DFT results

MnZn$_2$F$_6$ [R3] was studied in r²SCAN+U, where its calculated non-polar reference's band gap equals 3.60 eV.